{"compound": "zinc-blende InSb", "method": "r²SCAN+D3(BJ)-ATM+SOC", "unit cell volume (Z = 4) [Å³]": 278.1, "volume per atom [Å³]": 34.77}
{"compound": "GaPOSe3", "space_group": "P1", "method": "PBEsol", "unit cell volume [Å³]": 140.5, "number of formula units Z": 1}
{"compound": "hexagonal BaPdP", "space_group": "P63/mmc", "method": "HSE06", "unit cell volume [Å³]": 145.8, "number of formula units Z": 2}
{"compound": "monoclinic Hf4TeSe3", "space_group": "C2", "method": "PET-MAD-S 1.6 (machine-learned potential)", "unit cell volume [Å³]": 327.0, "number of formula units Z": 2}
{"compound": "orthorhombic Zr4Nb4AlGa3", "space_group": "Amm2", "method": "PET-MAD-S 1.6 (machine-learned potential)", "unit cell volume [Å³]": 463.4, "number of formula units Z": 2, "volume per atom [Å³]": 19.31}
{"compound": "cubic CaSrFeBiO6", "space_group": "F-43m", "method": "PBEsol", "remark": "not the ground state", "unit cell volume (Z = 4) [Å³]": 524.3}
{"compound": "CsBaAsS4", "space_group": "P21/m", "method": "PBE", "unit cell volume (Z = 2) [Å³]": 468.9}
{"compound": "HfCuGa2", "space_group": "P4/mmm", "method": "PBEsol", "unit cell volume [Å³]": 61.48, "number of atoms in the cell": 4}
{"compound": "AgZn2I5", "space_group": "P1", "method": "PBEsol", "unit cell volume (8 atoms) [Å³]": 292.1}
{"compound": "gamma-CsPbI3", "space_group": "Pnma", "method": "PBEsol", "unit cell volume [Å³]": 875.2, "number of atoms in the cell": 20}
{"compound": "tetragonal ScOF", "space_group": "I41md", "method": "HSE06", "unit cell volume [Å³]": 166.9, "number of formula units Z": 4}
{"compound": "triclinic W4Al11", "space_group": "P-1", "method": "r2SCAN", "unit cell volume [Å³]": 236.1, "number of atoms in the cell": 15}
{"compound": "trigonal HfSeTe", "space_group": "P-3m1", "method": "r²SCAN+rVV10", "unit cell volume (Z = 2) [Å³]": 167.1}
{"compound": "cubic Hf6PtPd", "space_group": "Pm-3", "method": "HSE06", "unit cell volume [Å³]": 158.4, "number of formula units Z": 1, "volume per atom [Å³]": 19.80}
{"compound": "tetragonal CaPdGeSi2", "space_group": "I4mm", "method": "PBEsol", "unit cell volume (10 atoms) [Å³]": 180.6, "volume per atom [Å³]": 18.06}
{"compound": "FeRhPd6", "space_group": "Fm-3m", "method": "r2SCAN", "unit cell volume (32 atoms) [Å³]": 466.6}
{"compound": "rhombohedral Ca2LaPt2", "space_group": "R-3", "method": "r2SCAN", "unit cell volume (hexagonal axes) [Å³]": 1187, "number of formula units Z": 9, "volume per atom [Å³]": 26.37}
{"compound": "L12 PdCu3", "method": "PBEsol", "unit cell volume (4 atoms) [Å³]": 48.80}
{"compound": "orthorhombic YGe3", "space_group": "Cmcm", "method": "r²SCAN+D3(BJ)-ATM", "unit cell volume [Å³]": 326.6, "number of atoms in the cell": 16}
{"compound": "cubic MnFeNiGa", "space_group": "F-43m", "method": "SCAN", "unit cell volume [Å³]": 185.1, "number of atoms in the cell": 16}
{"compound": "monoclinic PbTa2O6", "space_group": "C2/m", "method": "LDA+U", "unit cell volume [Å³]": 257.9, "number of formula units Z": 2}
{"compound": "In2Si2O7", "space_group": "C2/m", "method": "PBEsol", "unit cell volume (22 atoms) [Å³]": 263.4}
{"compound": "orthorhombic Na4LiIBr4", "space_group": "Cmc21", "method": "PBE", "unit cell volume (40 atoms) [Å³]": 1155}
{"compound": "monoclinic Y2Ti2O7", "space_group": "P21", "method": "r2SCAN", "unit cell volume (Z = 4) [Å³]": 514.4}